compound  space group  method  formation enthalpy [eV/atom]
Ni8Pt2Sn  C2/m  r²SCAN  -0.1
chalcopyrite copper aluminum selenide  -  r²SCAN  -0.8